DFT-r2SCAN predicts that ordered Hf0.4Zr0.6Se2 (No. 166) has a cell volume (hexagonal axes) of 1003 Å³ and a number of atoms in the cell of 45.

r2SCAN+U predicts that FeCrO3 (No. 148) has a unit cell volume (hexagonal axes) of 298.2 Å³ and a number of formula units Z of 6.